Calculated properties

Q: What does r2SCAN meta-GGA give for Sr4Ca2Hf3O10S2 in P21/c, monoclinic?
A: The density is 5.87 g/cc, the E_compound − E_competing phases is 38 meV/atom and the E_coh per atom is 6.43 eV per atom.

Task: estimate the HSE06 hybrid DFT result for Y2Ag2SeS3 in Cm.
Answer: density 4.844 g/cc, average distance from each atom to its closest neighbor 2.614 angstrom, a 15.38 angstrom, b 4.051 angstrom, unit cell dimension c 7.051 angstrom and cell angle beta (conventional cell) 117.4 °

Task: estimate the r2SCAN+rVV10 result for HfO(NO3)2 (hafnium(IV) oxynitrate) in C2/c, monoclinic.
Answer: density 4.46 g/cc, E_compound − E_competing phases 44 meV/atom and E_coh per atom 4.91 eV per atom

Q: What does r2SCAN meta-GGA give for La5Cu4As4O4Cl2 in I4/mmm, tetragonal?
A: The density is 6.49 g/cc, the E_compound − E_competing phases is 0 meV/atom, the E_coh per atom is 5.34 eV per atom and the DOS at EF is 0.15 per eV per atom.

Task: estimate the r2SCAN+rVV10 result for YBiCoS5 (yttrium bismuth cobalt sulfide) in P-1, triclinic.
Answer: density 5.15 g/cc, E_compound − E_competing phases 192 meV/atom and E_coh per atom 4.30 eV per atom

Q: What does r2SCAN meta-GGA give for Nb2WVSe8 (niobium tungsten vanadium selenide) in Cmmm, orthorhombic?
A: The density is 6.406 g/cc, the average distance from each atom to its closest neighbor is 2.516 angstrom, the a is 8.774 angstrom, the b is 8.813 angstrom, the unit cell dimension c is 7.055 angstrom and the average distance from the Se site to its 3 nearest neighbors is 2.546 angstrom.

Task: estimate the r2SCAN meta-GGA result for Mg2CuIn2 intermetallic in Ibam, orthorhombic (remark: elastically unstable).
Answer: density 5.39 g/cc

Task: estimate the r2SCAN+D4 result for Bi3Se4 in R-3m.
Answer: density 7.62 g/cc, E_compound − E_competing phases 78 meV/atom and DOS at EF 0.38 per eV per atom

Experimentally, Ga (Cmce) has a cohesive energy of 66 kcal/mol, or 2.86 eV per atom (298 K). Experimentally, Ga (orthorhombic, Cmce) has a density of 5.93 g/cm³ (298 K).
Task: estimate the r2SCAN meta-GGA result for elemental gallium-III in I4/mmm, tetragonal (treated as non-magnetic).
Answer: density 6.49 g/cc, E_coh per atom 2.70 eV per atom and DOS at EF 0.342 per eV per atom

Q: What does r2SCAN+rVV10 give for NdPd4H4 (neodymium palladium hydride) in I4/m, tetragonal?
A: The density is 9.56 g/cc and the DOS at EF is 0.199 per eV per atom.

Task: estimate the HSEsol result for Cd31SiSe24S8 in Cm.
Answer: density 5.43 g/cc

Task: estimate the r2SCAN meta-GGA result for Li7Nb9O18 (lithium niobium oxide) in P-62m, hexagonal.
Answer: density 5.53 g/cc, E_compound − E_competing phases 51 meV/atom, E_coh per atom 6.12 eV per atom and DOS at EF 0.12 per eV per atom